| Formula | Space group | Method | Remark | Long-wavelength refractive index (mean over directions) |
|---|---|---|---|---|
| CdSb2 | P43212, No. 96 | r²SCAN | doubtful | 3.498 |